compound, symmetry, functional, result
LuOH, R-3m, PBE0-1/3, "cell volume (hexagonal axes, Z = 6) 212.0 Å³"
PaON, Pnma, DFT (r2SCAN), conventional cell volume 157.8 Å³; number of atoms in the cell 12
PdAu2SiSe4, Ibam, r²SCAN+rVV10, unit cell volume 769.0 Å³; number of atoms in the cell 32
RuPdF₆, R3̄, SevenNet-l3i5 (machine-learned potential), "volume of the conventional unit cell (hexagonal axes, 24 atoms) 333.6 Å³; volume per atom 13.90 Å³"
Ru₂O₅, P4₂/mnm, DFT (r2SCAN), volume of the unit cell (Z = 4) 353.4 Å³
AlPtTh, P6̄2m, DFT (r2SCAN), cell volume V (9 atoms) 192.5 Å³; volume per atom 21.39 Å³
AlGa₂Li₃S₆, C2/m, SevenNet-0 (machine-learned potential), volume of the conventional unit cell (24 atoms) 398.1 Å³
L12 PtNi₃, -, PET-OMat-S (machine-learned potential), cell volume V (Z = 1) 48.44 Å³